Simulation summary

calcite-type GaBO₃ [R3̄c]; DFT-PBEsol (remark: without LO-TO splitting); maximum zone-center phonon frequency (no LO-TO splitting) 1232 cm^-1
Fe₃O₄ [C2/c]; r2SCAN+U; crystal density 5.12 g/cc; signed distance to the hull of all other phases (positive above) 81 meV atom⁻¹ [lab value: Fe3O4 (magnetite, inverse spinel, Fd-3m): density 5.18 g/cm³]
SrNi₂F₆ [I4̄2m]; r2SCAN+U; E_f -2.9 eV atom⁻¹
Zn₂Si₃P₄ [I4₁/amd]; DFT-r2SCAN; mean atomic volume 19 Å³ per atom
villiaumite (NaF); GW (G0W0 from PBE); calculated E_gap 10.6 eV [lab value: band gap 11.6 eV (NaCl structure)]
ReTe₂ [P2₁/c], element: Te; r2SCAN+rVV10, harmonic; lowest zone-center optical phonon frequency from r2SCAN (imaginary modes shown as negative) 86 cm^-1; frequency of the top phonon branch at Γ at the r2SCAN level, ignoring LO-TO splitting 243 cm^-1; softest cell-doubling zone-boundary phonon in r2SCAN (imaginary frequencies given as negative) 60 cm^-1; r2SCAN imaginary soft-mode frequency (most negative value, 0 if none) 0 cm^-1; r²SCAN maximum phonon frequency ω_max 259 cm^-1; phonon DOS centroid (r2SCAN) 159 cm^-1
RuPtAgAl [F4̄3m]; DFT-PBEsol; Debye temperature from elastic constants 293.2 K
alpha-CaH₂; DFT-PBEsol; static dielectric constant κ 11